Sr(NO2)2·H2O [#4] | DFT (r2SCAN) | mean Bader basin volume V_Bader of Sr: 16.7 Å³ | mean Bader basin volume V_Bader of N: 11.2 Å³ | mean Bader basin volume V_Bader of H: 2.0 Å³ | mean Bader basin volume V_Bader of O: 15.6 Å³
C12H14N4 [#2] | r2SCAN+rVV10 | mean Bader basin volume V_Bader of C: 8.6 Å³ | mean Bader basin volume V_Bader of H: 5.4 Å³ | mean Bader basin volume V_Bader of N: 14.2 Å³
MnRh2Pt [#123] | DFT (r2SCAN) | mean Bader basin volume V_Bader of Mn: 9.7 Å³ | mean Bader basin volume V_Bader of Rh: 14.8 Å³ | mean Bader basin volume V_Bader of Pt: 17.2 Å³
NbMnCo4 [#216] | DFT (r2SCAN) | mean Bader basin volume V_Bader of Nb: 13.8 Å³ | mean Bader basin volume V_Bader of Mn: 11.9 Å³ | mean Bader basin volume V_Bader of Co: 12.1 Å³